DFT results

According to r2SCAN and r2SCAN+rVV10, CdInPS (R3m, No. 160) (remark: signs depend on the cell's orientation) has a r33^el of -3.30 pm/V, a r22^el of 2.18 pm/V, a r51^el of 1.38 pm/V and a r13^el of 1.30 pm/V.